First-principles data

| Crystal | Space group | Case | Functional | Median MFP of heat-carrying phonons [nm] | Median heat-carrier speed [km s⁻¹] | Median relaxation time of heat-carrying phonons [ps] |
|---|---|---|---|---|---|---|
| BaMnAsO$_{6}$ | P312 | 600 K | r2SCAN+U | 8.0 | 2.7 | 3.5 |
| SrCaTi$_{2}$Ge$_{2}$O$_{10}$ | P2$_{1}$ | 600 K | r²SCAN | 5.3 | 3.1 | 1.7 |